| compound | space group | functional | result |
|---|---|---|---|
| Zr3ZnC | Pm-3m | r²SCAN | volume of the conventional unit cell 91.55 Å³; number of formula units Z 1 |
| Bi8 Ca8 Cd1 Cl48 K7 | #147 | r²SCAN | volume of the conventional unit cell (Z = 1) 2313 Å³; volume per atom 32.12 Å³ |